Simulation summary

DFT-r2SCAN gives monoclinic LuO₄Y (space group Cm) a C46 of 9.0 GPa.
DFT-r2SCAN gives monoclinic SSc₂Se₂ (space group C2/m) a C46 of 0.2 GPa.
DFT-r2SCAN predicts that LiNbWO6 (space group P-421m) has a C11 of 219 GPa, a C12 of 130 GPa, a C13 of 59.7 GPa, a C33 of 158 GPa, a C44 of 45.5 GPa and a C66 of 172 GPa.
DFT-r2SCAN predicts that rhombohedral Ba₂InPd₆Zn (space group R3̄) has a C15 of 3.5 GPa.